1. tetragonal LaMnFeSi₂ (space group I4̄m2): DFT (r2SCAN) (remark: metallic, and in good metals electrons carry most of the heat) B/G ratio 1.27, longitudinal sound velocity 5.72 km/s, vt 3.54 km/s, mean acoustic wave velocity 3.91 km/s, Debye temp. 447 K, minimum lattice thermal conductivity 1.0 W m-1 K-1
2. trigonal La₂MgGa₆ (space group P3̄m1): DFT (r2SCAN) (remark: metallic, and in good metals electrons carry most of the heat) B/G ratio 1.50, longitudinal sound velocity 4.51 km/s, vt 2.68 km/s, mean acoustic wave velocity 2.97 km/s, Debye temp. 319 K, minimum lattice thermal conductivity 0.72 W m-1 K-1
3. MgHfCoIr (space group F-43m): DFT (r2SCAN) (remark: metallic, and in good metals electrons carry most of the heat) B/G ratio 2.17, longitudinal sound velocity 4.52 km/s, vt 2.42 km/s, mean acoustic wave velocity 2.70 km/s, Debye temp. 323 K, minimum lattice thermal conductivity 0.84 W m-1 K-1
4. Y2ScSbO7 (space group Imma): DFT (r2SCAN) B/G ratio 1.75, longitudinal sound velocity 7.61 km/s, vt 4.34 km/s, mean acoustic wave velocity 4.82 km/s, Debye temp. 617 K, minimum lattice thermal conductivity 1.7 W m-1 K-1
5. orthorhombic Mo₂RhIr₅ (space group Amm2): DFT (r2SCAN) (remark: metallic, and in good metals electrons carry most of the heat) B/G ratio 1.83, longitudinal sound velocity 5.80 km/s, vt 3.26 km/s, mean acoustic wave velocity 3.63 km/s, Debye temp. 445 K, minimum lattice thermal conductivity 1.2 W m-1 K-1
6. rhombohedral SrSiF (space group R3̄m): DFT (r2SCAN) B/G ratio 1.55, longitudinal sound velocity 5.70 km/s, vt 3.36 km/s, mean acoustic wave velocity 3.72 km/s, Debye temp. 407 K, minimum lattice thermal conductivity 0.94 W m-1 K-1
7. Na2TlSb (space group Fm-3m): r²SCAN+rVV10 B/G ratio 1.29, longitudinal sound velocity 3.18 km/s, vt 1.97 km/s, mean acoustic wave velocity 2.17 km/s, Debye temp. 217 K, minimum lattice thermal conductivity 0.45 W m-1 K-1
8. rhombohedral RhSb₃S₈ (space group R3̄m): r²SCAN+rVV10 (remark: metallic, and in good metals electrons carry most of the heat) B/G ratio 1.70, longitudinal sound velocity 3.91 km/s, vt 2.25 km/s, mean acoustic wave velocity 2.50 km/s, Debye temp. 265 K, minimum lattice thermal conductivity 0.60 W m-1 K-1
9. orthorhombic Ca₅Ge₂Te₂ (space group Cmce): r²SCAN+rVV10 B/G ratio 1.42, longitudinal sound velocity 4.71 km/s, vt 2.84 km/s, mean acoustic wave velocity 3.14 km/s, Debye temp. 309 K, minimum lattice thermal conductivity 0.63 W m-1 K-1
10. orthorhombic YMgCo (space group Cmcm): DFT (r2SCAN) (remark: metallic, and in good metals electrons carry most of the heat) B/G ratio 1.91, longitudinal sound velocity 4.57 km/s, vt 2.54 km/s, mean acoustic wave velocity 2.83 km/s, Debye temp. 300 K, minimum lattice thermal conductivity 0.68 W m-1 K-1
11. trigonal Pd₃PtIn₂Te₆ (space group P3̄m1): r²SCAN+rVV10 (remark: metallic, and in good metals electrons carry most of the heat) B/G ratio 2.14, longitudinal sound velocity 3.15 km/s, vt 1.69 km/s, mean acoustic wave velocity 1.89 km/s, Debye temp. 193 K, minimum lattice thermal conductivity 0.43 W m-1 K-1
12. rhombohedral MnAu₆Zn₈ (space group R3̄): DFT (r2SCAN) (remark: metallic, and in good metals electrons carry most of the heat) B/G ratio 4.88, longitudinal sound velocity 3.50 km/s, vt 1.40 km/s, mean acoustic wave velocity 1.59 km/s, Debye temp. 183 K, minimum lattice thermal conductivity 0.52 W m-1 K-1